Calculated properties

PET-OMat-S (machine-learned potential) gives tungsten mononitride (WN) (P6₃mc, no. 186) a volume of the conventional unit cell (Z = 8) of 163.7 Å³.